formula, symmetry, system, method, remark, result
DyAlO3, Pnma, electrons, HSE06, -, (PF/τ)_max (300 K) 8.5 ×10¹⁰ W/(m K² s); (PF/τ)_max (600 K) 20 ×10¹⁰ W/(m K² s); (PF/τ)_max (900 K) 34 ×10¹⁰ W/(m K² s)
SrAl2O(BO3)2, R-3c, electrons, r2SCAN+SOC, -, (PF/τ)_max (300 K) 3.1 ×10¹⁰ W/(m K² s); (PF/τ)_max (600 K) 7.9 ×10¹⁰ W/(m K² s); (PF/τ)_max (900 K) 14 ×10¹⁰ W/(m K² s)
Rb2KRhF6, "Fm-3m, No. 225", positive charge carriers (holes), HSE06+SOC, "The holes are so heavy that they may hop rather than move in bands, which the calculation assumes", (PF/τ)_max (300 K) 1.8 ×10¹⁰ W/(m K² s); (PF/τ)_max (600 K) 1.2 ×10¹⁰ W/(m K² s); (PF/τ)_max (900 K) 1.1 ×10¹⁰ W/(m K² s)
LaY3S6, P21/m, electrons, r2SCAN+SOC, -, (PF/τ)_max (300 K) 4.1 ×10¹⁰ W/(m K² s); (PF/τ)_max (600 K) 9.4 ×10¹⁰ W/(m K² s); (PF/τ)_max (900 K) 14 ×10¹⁰ W/(m K² s)
As2Se2S, "R-3m, No. 166", electrons in the conduction band, r2SCAN+SOC, "The undoped crystal's own electrons and holes change the coefficient by 10 μV/K or more up to 10¹⁸ per cm³ at 600 K and up to 10¹⁹ at 900 K, and the second set's often at heavier doping and lower temperature too. Those values hang on the gap, and on giving electrons and holes the same relaxation time. r2SCAN usually makes a gap too narrow. HSE06 gives these bands a gap of 0.80 eV", (PF/τ)_max (300 K) 11 ×10¹⁰ W/(m K² s); (PF/τ)_max (600 K) 35 ×10¹⁰ W/(m K² s); (PF/τ)_max (900 K) 75 ×10¹⁰ W/(m K² s)
Nb(S2)(P2S6), "Cmce, No. 64", positive charge carriers (holes), HSE06+SOC, "The holes are so heavy that they may hop rather than move in bands, which the calculation assumes", (PF/τ)_max (300 K) 2.0 ×10¹⁰ W/(m K² s); (PF/τ)_max (600 K) 1.2 ×10¹⁰ W/(m K² s); (PF/τ)_max (900 K) 0.80 ×10¹⁰ W/(m K² s)
Ag3NSeO3, "R3c, No. 161", positive charge carriers (holes), HSE06+SOC, -, (PF/τ)_max (300 K) 19 ×10¹⁰ W/(m K² s); (PF/τ)_max (600 K) 27 ×10¹⁰ W/(m K² s); (PF/τ)_max (900 K) 29 ×10¹⁰ W/(m K² s)
rhombohedral potassium niobate, -, electrons in the conduction band, HSE06+SOC, -, maximum power factor divided by relaxation time at room temperature with a Seebeck coefficient magnitude of at least 100 μV/K 18 ×10¹⁰ W/(m K² s)